Calculated properties

Compound & Space group & Method & Result \\
\hline
ordered AlTe$_{0.25}$Se$_{0.25}$S$_{0.5}$ & R3m, rhombohedral & HSE06+D3(BJ) & unit cell volume (hexagonal axes, 24 atoms) 566.6 Å³ \\
Au$_{2}$Sn$_{3}$ & P6$_{3}$/mmc & DFT-PBEsol & unit cell volume 238.5 Å³; number of formula units Z 2 \\
thallium indium disulfide & R$\bar{3}$m & DFT-r2SCAN & unit cell volume (hexagonal axes) 291.0 Å³; number of formula units Z 3 \\
SrLiIn$_{4}$Pd$_{2}$ & Immm & DFT (LDA) & unit cell volume (Z = 2) 336.5 Å³ \\
Pb$_{2}$Cd$_{3}$HgSe$_{2}$Te$_{4}$ & Cm & PET-MAD-S 1.6 (machine-learned potential) & unit cell volume 805.6 Å³; number of atoms in the cell 24; volume per atom 33.56 Å³ \\
Er$_{2}$PdGe$_{6}$ & Amm2 & DFT-r2SCAN & unit cell volume (18 atoms) 351.4 Å³; volume per atom 19.52 Å³ \\
potassium peroxide & Cmce & DFT-PBE & unit cell volume 315.4 Å³; number of atoms in the cell 16 \\
LiH$_{2}$PO$_{3}$S & Cm & DFT-PBEsol & unit cell volume 189.7 Å³; number of atoms in the cell 16 \\
LiTi2As3 & P-4m2 & DFT-r2SCAN & unit cell volume (Z = 1) 98.04 Å³ \\
Mn$_{3}$Pt$_{3}$SbP$_{2}$ & P$\bar{6}$ & MACE-MPA-0 (machine-learned potential) & unit cell volume 143.6 Å³; number of formula units Z 1; volume per atom 15.96 Å³ \\
Ag$_{5}$Pt & Pmmm & DFT-PBEsol & unit cell volume (Z = 1) 97.69 Å³ \\
WSiC$_{2}$ & P6$_{3}$mc & DFT-PBEsol & unit cell volume (Z = 2) 92.23 Å³; volume per atom 11.53 Å³ \\
BaCu$_{4}$As$_{2}$ & Cmmm & MACE-MPA-0 (machine-learned potential) & unit cell volume (Z = 2) 270.0 Å³ \\
Eu$_{2}$Mg$_{2}$SiGe & Pmc2$_{1}$ & DFT-r2SCAN & unit cell volume 288.2 Å³; number of atoms in the cell 12 \\
GaInN2 & P3m1 & MACE-MPA-0 (machine-learned potential) & unit cell volume 55.32 Å³; number of atoms in the cell 4; volume per atom 13.83 Å³ \\
SrCd2I6 & P-3m1 & r2SCAN+rVV10 & unit cell volume (9 atoms) 346.4 Å³ \\